First-principles data

Crystal  Space group  Theory  Result
Y₂O₂S  Immm, orthorhombic  r²SCAN  unit cell volume 193.5 Å³; number of atoms in the cell 10
In₂MgSr₂N₄  P4/mmm, tetragonal  r²SCAN  unit cell volume (Z = 1) 193.9 Å³
K2Mg2SbBi  P4mm  r²SCAN  unit cell volume 196.5 Å³; number of formula units Z 1; volume per atom 32.74 Å³
Mo₃Mg₄O₁₂  Pnma, orthorhombic  r2SCAN+U  unit cell volume (76 atoms) 931.0 Å³; volume per atom 12.25 Å³